DFT results

Crystal, Symmetry, Theory, Result
Rh2InGa, P4/mmm, PBEsol, unit cell volume (4 atoms) 59.24 Å³; volume per atom 14.81 Å³
Au2ZnSiSe4, "I-4, no. 82", r2SCAN, unit cell volume 379.9 Å³; number of atoms in the cell 16
Cr3Fe5, "Cmmm, no. 65", MEAM (force field), unit cell volume 190.0 Å³; number of atoms in the cell 16
CaCu2Sn, "R-3m, no. 166", r2SCAN, "unit cell volume (hexagonal axes, 12 atoms) 248.9 Å³"
In4Sb3N, "P-43m, no. 215", PBEsol, unit cell volume 234.9 Å³; number of formula units Z 1
Li4PH, "I41/a, no. 88", PBEsol, unit cell volume 335.5 Å³; number of atoms in the cell 24; volume per atom 13.98 Å³
Mo3Mn, Pm-3n, r2SCAN, unit cell volume (8 atoms) 120.0 Å³
Fe4O5(OH)3, "Pm, no. 6", r2SCAN+U, unit cell volume (Z = 1) 137.2 Å³
ScAlO3, R3c, SevenNet-0 (machine-learned potential), "unit cell volume (hexagonal axes, 30 atoms) 301.8 Å³"
InAl3Sb4, "Pmm2, no. 25", PBE+D3(BJ), unit cell volume 245.5 Å³; number of formula units Z 1
YSc3O8, "Cm, no. 8", PBEsol, unit cell volume (Z = 2) 263.2 Å³
V2SbO6, "P42/mnm, no. 136", r2SCAN, unit cell volume 189.5 Å³; number of atoms in the cell 18
LaNiInRuO6, P21/c, r2SCAN+U, unit cell volume 989.6 Å³; number of formula units Z 8
Al (aluminum), -, PBEsol, unit cell volume 64.93 Å³; number of atoms in the cell 4
Pr8Ru3Ir2, "C2/m, no. 12", r2SCAN, unit cell volume (26 atoms) 758.9 Å³
AuCu2, P-3m1, PBEsol, unit cell volume (Z = 1) 40.80 Å³